{"compound": "cubic GaMn3N", "space_group": "Pm-3m", "method": "r2SCAN meta-GGA", "magnetic moment [μB per formula unit]": 3.47}
{"compound": "InAsTe3", "space_group": "Cmc21", "method": "rev-vdW-DF2", "magnetic moment [μB per formula unit]": 0.00}
{"compound": "Ra4MnTiO8", "space_group": "Cmmm", "method": "r2SCAN+U", "magnetic moment [μB per formula unit]": 0.00}
{"compound": "triclinic Cu2GeSe3", "space_group": "P1", "method": "GGA-PBEsol", "magnetic moment [μB per formula unit]": 0.00}
{"compound": "orthorhombic Cu4GdSc", "space_group": "Pmna", "method": "r2SCAN meta-GGA", "remark": "another spin order may be lower", "magnetic moment [μB per formula unit]": 7.51}
{"compound": "tetragonal LiO2Sc", "space_group": "I41/amd", "method": "r2SCAN meta-GGA", "magnetic moment [μB per formula unit]": 0.00}
{"compound": "cubic GeSc3", "space_group": "Pm-3m", "method": "GGA-PBE", "magnetic moment [μB per formula unit]": 1.91}
{"compound": "tetragonal Fe3PdPt", "space_group": "I4mm", "method": "GGA-PBEsol", "remark": "another spin order may be lower", "magnetic moment [μB per formula unit]": 8.61}